With r²SCAN + SOC, we obtain for AlCaSiH (space group No. 156) (remark: The undoped crystal's own electrons and holes change the coefficient by 10 μV/K or more up to 10¹⁸ per cm³ at 600 K and up to 10¹⁹ at 900 K, and the second set's often at heavier doping and lower temperature too. Those values, of which some even have their sign reversed, hang on the gap, and on giving electrons and holes the same relaxation time. r2SCAN usually makes a gap too narrow. HSE06 gives these bands a gap of 0.89 eV) a n<sub>i</sub> at 600 K of 1.1e+17 per cm³ and a n<sub>i</sub> at 900 K of 1.6e+18 per cm³.

Calculations on Y<sub>2</sub>SnSi<sub>2</sub> (yttrium tin silicide) (space group No. 127) with DFT-r2SCAN yield a real part of the dielectric function at 633 nm of -4.2 and an optical dielectric constant (imaginary part, 633 nm) of 26.

Calculations on Be7SiN6 (space group R-3m) with DFT-r2SCAN yield a shear modulus of elasticity of 161 GPa and a tensile modulus of 386 GPa.

Calculations on a (0001) slab of Fe-Ga compound Fe<sub>2</sub>Ga<sub>3</sub> (space group No. 164) with DFT-r2SCAN yield a surface energy σ of 1.53 J/m^2.

Calculations on zinc-blende aluminum antimonide (+0.75% biaxial strain in the (110) plane) with DFT-PBEsol yield a softest optical mode frequency at q = 0 (negative if unstable) of 307.0 1/cm, an average high-frequency dielectric constant of 12.13 and an isotropically averaged refractive index n(λ → ∞) of 3.483. Measurements on unstrained AlSb (F-43m) find an electronic permittivity of 10.2 (optical dielectric constant) and a refractive index of 3.14 (high-frequency optical limit).

With DFT-r2SCAN, we obtain for Cu<sub>2</sub>Mg<sub>11</sub>O<sub>13</sub> (copper magnesium oxide) (space group No. 12) (at 300 K) a median mean free path of heat-carrying phonons of 44 nm, a median group velocity of heat-carrying phonons of 4.5 km s⁻¹ and a median τ of heat-carrying phonons of 10 ps.

With r²SCAN+rVV10, we obtain for a-Si–Y–O–N (30.5 at.% Si, 9.1 at.% Y, 32 at.% O and 28.4 at.% N) (remark: a learned potential made the glass) a mean Z*_N of -2.37 e, a mean Z*_O of -2.02 e, a mean Z*_Si of 3.22 e and a mean Z*_Y of 3.66 e.

Calculations on Y<sub>3</sub>Ag<sub>3</sub>ZrTe<sub>8</sub> (yttrium silver zirconium telluride) (space group No. 166) with r²SCAN+rVV10 yield a valence-band hole effective mass within the ab plane of 0.23 mₑ and a c-axis hole mass m<sub>h</sub>,c of 0.90 mₑ.

With DFT-r2SCAN, we obtain for ScCoB (scandium cobalt boride) (space group No. 62) a volume per atom of 11.9 Å³ per atom.

Calculations on Cr3RuN (space group Pm-3m) with DFT-r2SCAN yield a ΔE<sub>f</sub> of -0.15 eV per atom.

Calculations on the Mg-In-Bi compound Mg<sub>3</sub>In<sub>12</sub>Bi (space group No. 123) with DFT-r2SCAN yield a free-carrier plasma frequency of 6.88 eV, a square root of the mean-square Fermi velocity of 10.6 ×10⁵ m/s, a figure of merit ρ<sub>0λ</sub> of 11.7 ×10⁻¹⁶ Ω m², a smallest intraband plasma frequency of 6.06 eV, a maximum plasma energy ħω_p of 7.25 eV and a resistivity–mean free path product along the best axis of 10.7 ×10⁻¹⁶ Ω m².

With DFT-HSE06, we obtain for NaBiMn<sub>2</sub>Cl<sub>8</sub> (sodium bismuth manganese chloride) (space group No. 10) a calculated smallest direct gap of 4.03 eV and a bandgap calculated with spin–orbit coupling (SOC) of 3.07 eV.